PdMg4Y (150) surface in Cmcm by r2SCAN -> WF 3.59 eV
SnFe5 (01-12) surface in P-3m1 by r2SCAN+rVV10 -> WF 4.66 eV
MnB4, (010) film, about 11 Å thick, with Ga for the outermost B by PBEsol -> WF 4.34 eV
SnPdY (001) surface in Pnma, terminated by Y over PdSn by r2SCAN -> WF 3.20 eV
RuZrBa3O7 (103) surface in I4mm, terminated by O over RuO by r2SCAN -> WF 5.12 eV
AgScGe (10-10) surface in P-62m, terminated by a half-occupied layer of Ag over AgScGe by r2SCAN -> WF 4.19 eV
Nb2Ta2C3, (11-20)-oriented film, ≈8-Å-thick layer, indices in the ordered crystal's lattice basis by HSE06 -> WF 3.65 eV
Mo3Ti4 (0001) surface in R-3m, film 12.8 angstroms in thickness by PBEsol -> WF 4.05 eV
Sc5Si4 (110) surface in P4_12_12 by r2SCAN -> WF 3.20 eV
Pb2SnSSe2 in P-3m1, (11-20) surface, 6.3 Å film by HSE06 -> WF 4.04 eV
Ta3W in P4/mmm, (110) surface by r2SCAN -> WF 4.83 eV
In4Se3S2 (100) surface in C2/m by r2SCAN+rVV10 -> WF 4.97 eV
2H-silver nickelate (0001) surface in P6_3/mmc, terminated by O over Ni by r2SCAN -> WF 7.59 eV
Co3FeZr2 (02-21) surface in R-3m by r2SCAN -> WF 3.84 eV
ZrHfMgN3 (131) surface in C2/m by r2SCAN -> WF 2.15 eV
ordered Hf0.5Ti0.5B2 (10-13) surface in P6/mmm by r2SCAN -> WF 4.18 eV
Sm2Li2Ge3 (010) surface in Cmcm, terminated by a half-occupied layer of Sm over 2 Li by r2SCAN -> WF 2.79 eV
IrRu2 (130) surface in Cmcm by r2SCAN+rVV10 -> WF 5.12 eV
ordered ZrIn0.5Al0.5 (110) surface in Pmmm, film 10.0 angstroms in thickness by PBEsol+SOC -> WF 4.17 eV
CuNi3Y4 (011) surface in Pmm2, terminated by Y over Ni, Ni, Y and Y by r2SCAN -> WF 3.37 eV
Sn5InMg4 (001) surface in P4/mmm, terminated by Sn over Mg, Sn, Mg, Sn, Mg, Sn and Mg by r2SCAN -> WF 4.51 eV
CaCu5-type Ni5Y (21-31) surface by r2SCAN -> WF 4.09 eV
Ga2La5 (010) surface in Ibam, film 15.0 angstroms in thickness by r2SCAN -> WF 2.54 eV
AlMn6Si (112) surface in C2/m by r2SCAN -> WF 4.40 eV
Ga3ZnTi2 (010) surface in Cmmm by r2SCAN -> WF 4.19 eV
Al2Ho3 (001) surface in P4_2/mnm, terminated by 2 Ho over Al by r2SCAN -> WF 2.90 eV
TaNi7P2 in I4/mmm, (118) surface, no spin by r2SCAN -> WF 4.97 eV
Rh3ScSi7 (10-11) surface in R-3c, terminated by Si over Si, RhSi and Si by r2SCAN -> WF 4.59 eV
In2La3 (013) surface in Immm by r2SCAN -> WF 3.02 eV
Pd6KSe2 (001) surface in P4/mmm by r2SCAN -> WF 1.63 eV
Nb3Ti (110) surface in Fm-3m, film 18.4 angstroms in thickness by OFR2 -> WF 4.50 eV
h-Al2Ti (001) surface, terminated by Ti2Al over 3 Al by r2SCAN -> WF 4.39 eV